First-principles data

Ga4AlN5 [Cm] by PBE -> conventional cell volume (20 atoms) 230.7 Å³
Ga2Ge2O7 [C2/m] by r2SCAN -> volume of the conventional unit cell 247.3 Å³, number of formula units Z 2
Ga3B2As5 [Imm2] by PBEsol -> volume of the conventional unit cell (Z = 2) 373.0 Å³
defect chalcopyrite CdGa2Se4 [I-4] by PET-OMAD-S+D3(BJ) (machine-learned potential) -> volume of the unit cell (Z = 2) 336.8 Å³
Y2Ni2In [Immm] by PBEsol -> unit-cell volume 193.5 Å³, number of formula units Z 2
Si5GeSb8 [Cc] by PET-MAD-S 1.6 (machine-learned potential) -> volume of the unit cell 1692 Å³, number of atoms in the cell 56
ZrCs2Cl6 [Fm-3m] by r2SCAN+rVV10 -> cell volume 1097 Å³, number of formula units Z 4, volume per atom 30.47 Å³
MoYN3 [P2_1/m] by r2SCAN -> cell volume V (10 atoms) 155.2 Å³
EuPbTe2 [P4/mmm] by r2SCAN+rVV10 -> cell volume (4 atoms) 138.5 Å³
CaCs2H4 [I4/mmm] by r2SCAN+rVV10 -> volume of the unit cell 318.1 Å³, number of atoms in the cell 14, volume per atom 22.72 Å³
wolframite-type NbGaO4 by r2SCAN -> volume of the conventional unit cell (12 atoms) 127.2 Å³
InScN2 [P3m1] by PBEsol -> unit cell volume 59.13 Å³, number of formula units Z 1
CaSrAs4 [C2/m] by vdW-DF3-opt1 -> unit-cell volume 290.6 Å³, number of formula units Z 2
InMgCa [P-62m] by PBE -> unit cell volume 250.4 Å³, number of atoms in the cell 9
zinc-blende AlAs [F-43m] by GFN1-xTB (tight binding) -> volume of the conventional unit cell 173.5 Å³, number of atoms in the cell 8, volume per atom 21.69 Å³
PbSrCl4 [P4/mmm] by MS1 -> volume of the unit cell (Z = 1) 174.7 Å³
GaP [P-6m2] by PET-MAD-S 1.6 (machine-learned potential) -> cell volume 34.86 Å³, number of formula units Z 1, volume per atom 17.43 Å³
Be2MgCl6 [C222] by r2SCAN -> unit cell volume 413.6 Å³, number of formula units Z 2, volume per atom 22.98 Å³
SrHe2TiF6 [Fm-3m] by LDA -> cell volume 596.4 Å³, number of atoms in the cell 40
ZrNa2Si4O11 [C2/c] by r2SCAN -> conventional cell volume (72 atoms) 945.4 Å³
thortveitite-type In2Ge2O7 by LDA -> unit-cell volume 281.9 Å³, number of atoms in the cell 22
AlGa3Sb3As [Cm] by MACE-MPA-0 (machine-learned potential) -> volume of the unit cell 450.8 Å³, number of formula units Z 2, volume per atom 28.17 Å³
InCl3 [C2/m] by r2SCAN+rVV10 -> conventional cell volume 420.8 Å³, number of formula units Z 4, volume per atom 26.30 Å³
Bi3Pt2PdIr6Hf6Sc3Sb6 [Imm2] by r2SCAN -> cell volume V (Z = 2) 1156 Å³
h-ScN [P63/mmc] by PBEsol -> volume of the conventional unit cell (Z = 2) 52.54 Å³
SnSi4C5 [Imm2] by PBEsol -> volume of the conventional unit cell (20 atoms) 226.0 Å³
Zr6TaIn3C6Bi2 [Pm] by r2SCAN+rVV10 -> unit cell volume (Z = 2) 631.1 Å³, volume per atom 17.53 Å³
SnSO4Cl2 [P4/n] by r2SCAN+rVV10 -> volume of the conventional unit cell 343.4 Å³, number of atoms in the cell 16
TlNa2KCl4 [P2/m] by PBEsol+D3 -> unit cell volume 208.2 Å³, number of formula units Z 1
BiMg2KRbSb [Amm2] by PBEsol -> cell volume (Z = 8) 1596 Å³
MnPr3Si2 [Pnma] by PBE -> unit cell volume 607.0 Å³, number of formula units Z 4
Au4Sr5Ba2 [C2/m] by r2SCAN -> volume of the conventional unit cell (Z = 2) 813.1 Å³